We ran r2SCAN+rVV10 on Ba3Ga2Sb4 in C2/c, #15 and found that its stiffness matrix element C46 is -0.9 GPa.
When V8CN2 in C2/m, #12 is calculated with DFT (r2SCAN), the stiffness matrix element C46 is 16.3 GPa.